Computed values

Formula	Space group	Theory	Result
Na3LiPt2O6	C2/m	r2SCAN	effective mass of holes in the a direction 1.7 m_0; effective hole mass parallel to b 1.8 m_0; out-of-plane hole effective mass (⊥ ab) 6.9 m_0
La3Si2O8F	C2/c	r2SCAN	hole effective mass mh* at 23° to the [101] axis 1.9 m_0; effective hole mass parallel to b 2.4 m_0; effective hole mass mh parallel to [10−1] 9.9 m_0
MnIn2I8	C2/m	r2SCAN+U+rVV10	effective hole mass parallel to b 0.65 m_0; hole effective mass mh* at 30° to the [101] axis 9.2 m_0; hole effective mass mh* at 9° to the [10−1] axis 21 m_0
Cs2Ce2PaS6	C2/m	r2SCAN+rVV10	effective mass of holes in the a direction 9.3 m_0; effective hole mass parallel to b 11 m_0
Na2AgAlAs2	Ibam	r2SCAN	hole effective mass along [001] 0.15 m_0; effective mass of holes in the a direction 0.44 m_0; effective hole mass parallel to b 2.4 m_0
CsDyMgCl6	P312	r2SCAN+rVV10	hole eff. mass (ab plane) 3.5 m_0
lutetium digermanate (Lu2Ge2O7)	P4_12_12	r2SCAN	hole eff. mass (ab plane) 15 m_0; hole effective mass along [001] 5.6 m_0
Mg2FeI6	C2/m	r2SCAN+U+rVV10	hole effective mass at 7 degrees from the crystallographic a direction 1.5 m_0; effective hole mass parallel to b 2.8 m_0; hole effective mass mh* at 7° from the (001) normal 3.1 m_0
CeYH2I4	P-6m2	r2SCAN+rVV10	hole eff. mass (ab plane) 24 m_0
Tl2CaThTe4	P2/m	r2SCAN+rVV10	hole effective mass mh* at 5° from the (001) normal 0.23 m_0; effective hole mass parallel to b 0.42 m_0; hole effective mass at 5 degrees from the crystallographic a direction 0.43 m_0
Cs2Ce2SeS3	P3m1	r2SCAN+rVV10	hole eff. mass (ab plane) 26 m_0
NaCuHfSe3	Pnma	r2SCAN	effective hole mass parallel to b 0.34 m_0; hole effective mass along [001] 1.9 m_0
Ra2IBrF2	P4mm	r2SCAN+rVV10	hole eff. mass (ab plane) 1.5 m_0; hole effective mass along [001] 15 m_0
Pu2PoO6	P-3m1	r2SCAN	hole eff. mass (ab plane) 5.5 m_0; hole effective mass along [001] 47 m_0
LiScIn4S8	R3m	r2SCAN	hole eff. mass (ab plane) 1.5 m_0; hole effective mass along [001] 3.0 m_0
Na4HfO4	P-1	r2SCAN	hole effective mass mh* at 28° to the [1−10] axis 11 m_0; hole effective mass mh* at 14° to the [110] axis 15 m_0; hole effective mass mh* at 5° to the [01−1] axis 30 m_0
rhombohedral alite (C3S)	-	r2SCAN	hole eff. mass (ab plane) 16 m_0; hole effective mass along [001] 1.7 m_0
LaAgOSe	P4/nmm	r2SCAN	hole eff. mass (ab plane) 0.56 m_0; hole effective mass along [001] 1.4 m_0
CsRbSnCl6	P312	r2SCAN+rVV10	hole eff. mass (ab plane) 44 m_0; hole effective mass along [001] 17 m_0
La2MgGeO6	R-3	r2SCAN	hole eff. mass (ab plane) 2.5 m_0; hole effective mass along [001] 1.3 m_0
Y2W2O7	C2/m	r2SCAN+U	hole effective mass mh* at 19° from the (001) normal 1.7 m_0; effective hole mass parallel to b 6.9 m_0
LaCuPI	R-3m	r2SCAN+rVV10	hole eff. mass (ab plane) 2.4 m_0; hole effective mass along [001] 7.4 m_0
Sr2YAsO6	R-3	r2SCAN	hole eff. mass (ab plane) 2.6 m_0; hole effective mass along [001] 2.7 m_0
Gd5O4(TeO3)2I3	C2/m	r2SCAN	effective mass of holes in the a direction 1.2 m_0; effective hole mass parallel to b 4.5 m_0; out-of-plane hole effective mass (⊥ ab) 41 m_0
indium zinc sulfide (ZnIn2S4)	I-42m	r2SCAN	hole eff. mass (ab plane) 1.0 m_0; hole effective mass along [001] 1.1 m_0
PaSBr3	C2/m	r2SCAN+rVV10	hole effective mass at 2 degrees from the crystallographic a direction 1.1 m_0; effective hole mass parallel to b 2.4 m_0; hole effective mass mh* at 2° from the (001) normal 10 m_0
Cs2SrV4O12	P4/mmm	r2SCAN	hole eff. mass (ab plane) 4.8 m_0; hole effective mass along [001] 2.4 m_0
La3CrSe6	Pnnm	r2SCAN+rVV10	effective hole mass parallel to b 0.26 m_0; hole effective mass along [001] 0.52 m_0; effective mass of holes in the a direction 1.3 m_0
NaLiPuCl6	P-31c	r2SCAN+rVV10	hole eff. mass (ab plane) 3.9 m_0; hole effective mass along [001] 9.1 m_0
Tl2PaU2S6	C2/m	r2SCAN+rVV10	effective mass of holes in the a direction 8.0 m_0; effective hole mass parallel to b 9.7 m_0
Ca2TiO4	P2_1/c	r2SCAN	hole effective mass at 2 degrees from the crystallographic a direction 3.0 m_0; effective hole mass parallel to b 15 m_0; hole effective mass mh* at 2° from the (001) normal 20 m_0
KNa2Ag3Cl6	C2/m	r2SCAN+rVV10	effective hole mass parallel to b 1.0 m_0; hole effective mass along [001] 3.4 m_0